Crystal; Symmetry; Functional; States at Fermi level with spin-orbit coupling [per eV per atom]
Sn₂Se₃ (tin selenide); R-3c, No. 167; r2SCAN+rVV10; 0.53